| crystal | symmetry | system | functional | surface ionization potential (IP) [eV] |
|---|---|---|---|---|
| magnesium carbide (Mg₂C₃) | C2/m | (20-1) face, top layer C, then Mg, C and Mg, from the bulk band edges | r2SCAN | 4.08 |
| half-Heusler ScNiSb | - | (110) face, 8.5 Å film | HSE06 | 3.94 |
| rock-salt SrO | Fm-3m | (210) surface, ending in SrO over SrO, from the bulk band edges | r2SCAN | 3.98 |
| cesium aluminum oxide (Cs₃AlO₃) | P2₁/c | (110) face, top layer Cs (out of CsO), then O, Cs (out of CsO), O, Cs, Al and 2 O, from the bulk band edges | HSE06 | 2.88 |
| Ba₃Si₄P₆ | P2₁/m | (001) face, top layer 2 P, then Ba, from the bulk band edges | r2SCAN | 4.38 |
| Ba5V3O12F | P63/m | (10-10) surface, ending in Ba over O, from the bulk band edges | r2SCAN | 6.06 |
| Rb2S5 | P212121 | (011) surface, ending in half a plane of S over Rb2S2, from the bulk band edges | HSE06 | 4.93 |
| AgPS₃ | C2/m | (110) face | r2SCAN+rVV10 | 6.00 |
| Ba2TiS4 | Pnma | (100) surface, ending in S (out of BaS) over Ba (out of BaS), Ba, 2 S, S, Ti, Ti, S, 2 S, Ba, BaS, BaS and Ba, from the bulk band edges | HSE06 | 5.22 |
| YPSe₃S | P-1 | (010) face, top layer Se, then Se and PSe, from the bulk band edges | HSE06 | 6.57 |
| PNS | P212121 | (001) surface | r2SCAN+D4 | 6.96 |
| sodium aluminum telluride (NaAlTe₂) | I4/mcm | (110) face | r2SCAN+rVV10 | 4.11 |
| CoAsO₄ | Imma | (110) face, 4.0 Å film | PBEsol | 6.40 |
| natrotantite (Na₂Ta₄O₁₁) | - | (01-12) face, top layer Na₀.₅O (out of NaO), then TaO, from the bulk band edges | HSE06 | 8.06 |
| sodium gallium fluoride (Na₃GaF₆) | P2₁/c | (001) face, top layer Na, then F, from the bulk band edges | r2SCAN | 7.99 |
| K2SrCu(NO2)6 | Fmmm | (100) surface, ending in N over K2O4, from the bulk band edges | r2SCAN | 4.92 |